Calculated properties

LiInBr2 (Pnma) by r2SCAN+rVV10 → energy of formation -1.2 eV/atom
vanadium disilicide (VSi2) (F222, No. 22) by r2SCAN → energy of formation -0.4 eV/atom; vs experiment: VSi2 (P6222): formation enthalpy = -122 kJ/mol (298 K, Knudsen effusion mass spectrometry)